DFT results

## breyite (CaSiO3) [P-1], at 300 K
r2SCAN meta-GGA results
phonon thermal conductivity along the a axis: 2.8 W/(m·K)
LTC along the b-axis: 2.8 W/(m·K)
κ_lat (c axis): 2.8 W/(m·K)
measured: thermal conductivity = 4.03 W/(m K) (wollastonite, polycrystal, 298 K, average over crystal orientations), thermal conductivity = 2.5 W/(m K) (wollastonite)

## HoOCl [P4/nmm, No. 129], at 600 K
r2SCAN meta-GGA results
κ_L: 2.6 W/(m·K)
κ_lat without phonon-isotope scattering: 2.6 W/(m·K)
lattice thermal conductivity κ_L for 100 nm grains: 2.4 W/(m·K)
lattice component of thermal diffusivity: 1.1 mm²/s
C_V: 2.40 MJ/(m³ K)
anharmonic linewidth/frequency (heat-capacity-weighted, %): 5.4

## La₃MnGa₅O₁₄ [P321, No. 150], at 300 K
r2SCAN+U results
phonon thermal conductivity along the a axis: 1.3 W/(m·K)
LTC along the b-axis: 1.3 W/(m·K)
κ_lat (c axis): 2.0 W/(m·K)

## CuNiFe₄O₈ [C2/m, No. 12], at 600 K
r2SCAN+U results
phonon thermal conductivity along the a axis: 8.2 W/(m·K)
LTC along the b-axis: 10 W/(m·K)
κ_lat (c axis): 9.4 W/(m·K)

## K₂Zn₃(SeO₃)₄ [C2/c, No. 15], at 300 K
r2SCAN meta-GGA results
phonon thermal conductivity along the a axis: 0.52 W/(m·K)
LTC along the b-axis: 0.76 W/(m·K)
κ_lat (c axis): 0.77 W/(m·K)

## AlOF [Pnma], at 300 K
r2SCAN meta-GGA results
κ_L: 6.0 W/(m·K)
κ_lat without phonon-isotope scattering: 6.0 W/(m·K)
lattice thermal conductivity κ_L for 100 nm grains: 4.6 W/(m·K)
lattice component of thermal diffusivity: 2.2 mm²/s
C_V: 2.76 MJ/(m³ K)
anharmonic linewidth/frequency (heat-capacity-weighted, %): 1.7

## α-Na₂PtO₃ [C2/c, No. 15], at 600 K
r2SCAN meta-GGA results
κ_L: 4.6 W/(m·K)
κ_lat without phonon-isotope scattering: 4.6 W/(m·K)
lattice thermal conductivity κ_L for 100 nm grains: 3.9 W/(m·K)
lattice component of thermal diffusivity: 1.3 mm²/s
C_V: 3.47 MJ/(m³ K)
anharmonic linewidth/frequency (heat-capacity-weighted, %): 2.9

## BeSnAsP [Cc, No. 9], at 600 K
r2SCAN meta-GGA results
κ_L: 12 W/(m·K)
κ_lat without phonon-isotope scattering: 12 W/(m·K)
lattice thermal conductivity κ_L for 100 nm grains: 5.0 W/(m·K)
lattice component of thermal diffusivity: 6.4 mm²/s
C_V: 1.88 MJ/(m³ K)
anharmonic linewidth/frequency (heat-capacity-weighted, %): 1.1

## Mn₁₅O₂₀Br₆ [Fm3̄m, No. 225], at 300 K
r2SCAN+U results
remark: These force constants put the top of the spectrum at 667 cm⁻¹, where frozen waves give 708, so the fit is doubtful
κ_L: 5.9 W/(m·K)
κ_lat without phonon-isotope scattering: 6.0 W/(m·K)
lattice thermal conductivity κ_L for 100 nm grains: 3.5 W/(m·K)
lattice component of thermal diffusivity: 2.5 mm²/s
C_V: 2.38 MJ/(m³ K)
anharmonic linewidth/frequency (heat-capacity-weighted, %): 1.4

## T′-La₄Ni₃O₈, at 300 K
r2SCAN+U results
κ_L: 4.9 W/(m·K)
κ_lat without phonon-isotope scattering: 4.9 W/(m·K)
lattice thermal conductivity κ_L for 100 nm grains: 3.8 W/(m·K)
lattice component of thermal diffusivity: 1.9 mm²/s
C_V: 2.56 MJ/(m³ K)
anharmonic linewidth/frequency (heat-capacity-weighted, %): 3.2

## Al₂BiSb [I4̄2d, No. 122], at 300 K
r2SCAN+rVV10 results
phonon thermal conductivity along the a axis: 19 W/(m·K)
LTC along the b-axis: 19 W/(m·K)
κ_lat (c axis): 17 W/(m·K)

## Al2Se2S [Imm2], at 300 K
r2SCAN+rVV10 results
κ_L: 13 W/(m·K)
κ_lat without phonon-isotope scattering: 14 W/(m·K)
lattice thermal conductivity κ_L for 100 nm grains: 7.3 W/(m·K)
lattice component of thermal diffusivity: 8.5 mm²/s
C_V: 1.53 MJ/(m³ K)
anharmonic linewidth/frequency (heat-capacity-weighted, %): 0.77